Calculations on orthorhombic NiTe$_{5}$ in No. 65 with DFT-PBEsol yield a unit cell volume of 337.4 Å³, a number of atoms in the cell of 12 and a volume per atom of 28.12 Å³. With SG4, we obtain for monoclinic Ga$_{2}$AlW$_{6}$C$_{3}$ in No. 8 a unit-cell volume (24 atoms) of 309.8 Å³. With DFT-r2SCAN, we obtain for trigonal NaLiGeF$_{6}$ in No. 149 a conventional cell volume (9 atoms) of 106.4 Å³. With SevenNet-l3i5 (machine-learned potential), we obtain for hexagonal Mo$_{3}$Ti$_{3}$Ge$_{2}$Si in No. 189 a volume of the unit cell of 139.5 Å³, a number of formula units Z of 1 and a volume per atom of 15.50 Å³.